Crystal; Symmetry; Theory; Volume of the conventional unit cell (72 atoms) [Å³]
monoclinic Cu₂FeF₆; P2₁; r2SCAN+U; 843.8